Calculated properties

crystal & space group & functional & remark & result \\
\hline
BaSnTi$_{2}$O$_{6}$ & P4/mmm, #123 & PBE+U & - & unit cell volume 130.1 Å³; number of atoms in the cell 10 \\
NbV$_{2}$Ge$_{6}$ & C222, #21 & PET-OMat-S (machine-learned potential) & - & unit cell volume (18 atoms) 278.3 Å³ \\
HgZnTe$_{2}$ & Pmc2$_{1}$, #26 & DFT (LDA) & - & unit cell volume 241.1 Å³; number of formula units Z 2; volume per atom 30.14 Å³ \\
β-SnSe & Cmcm & rev-vdW-DF2 & - & unit cell volume (Z = 4) 214.2 Å³ \\
Nb2IrAl5 & C2/m & DFT (r2SCAN) & - & unit cell volume (16 atoms) 253.0 Å³ \\
Fr$_{2}$Ga$_{2}$P$_{2}$O & C2/m, #12 & PET-MAD-S 1.6 (machine-learned potential) & - & unit cell volume (14 atoms) 368.4 Å³ \\
MgSn$_{2}$ZnO$_{4}$ & P4/nmm, #129 & PBE+D3(BJ) & - & unit cell volume 234.8 Å³; number of formula units Z 2 \\
ClO$_{2}$F (chloryl fluoride) & Cm, #8 & r²SCAN+rVV10 & - & unit cell volume 126.9 Å³; number of atoms in the cell 8 \\
NbRuNiAl & F$\bar{4}$3m, #216 & r²SCAN+rVV10 & - & unit cell volume 225.2 Å³; number of formula units Z 4 \\
HfZrPdP & P2$_{1}$/m, #11 & MACE-MPA-0 (machine-learned potential) & - & unit cell volume (Z = 2) 140.8 Å³ \\
NaPb$_{3}$ & P4/mmm, #123 & SevenNet-0 (machine-learned potential) & doubtful & unit cell volume 121.1 Å³; number of atoms in the cell 4; volume per atom 30.27 Å³ \\
skutterudite PrFe$_{4}$Sb$_{12}$ & - & DFT-PBE & - & unit cell volume 774.9 Å³; number of formula units Z 2; volume per atom 22.79 Å³ \\
hexagonal diamond silicon & - & DFT-PBEsol & - & unit cell volume 80.23 Å³; number of atoms in the cell 4 \\
Sr$_{3}$Zn$_{6}$Al$_{3}$SiGe$_{2}$ & C2, #5 & SevenNet-l3i5 (machine-learned potential) & - & unit cell volume (30 atoms) 613.7 Å³ \\
NaLiMnTe$_{2}$ & P3m1, #156 & r²SCAN+rVV10 & - & unit cell volume 133.1 Å³; number of formula units Z 1; volume per atom 26.62 Å³ \\
TaRh$_{3}$ & P6$_{3}$/mmc, #194 & DFT-PBEsol & - & unit cell volume 113.8 Å³; number of atoms in the cell 8 \\